Simulation summary

Compound & Space group & Functional & Result \\
\hline
Pb$_{2}$Cs$_{2}$I$_{3}$Cl$_{2}$Br & Amm2, #38 & AM05 & average volume per atom 43 Å³/atom \\
Ru$_{2}$GdCe$_{2}$ & C2/c, #15 & r2SCAN & mean Bader atomic volume of cerium 22.0 Å³; mean Bader atomic volume of gadolinium 20.3 Å³; mean Bader atomic volume of ruthenium 25.5 Å³ \\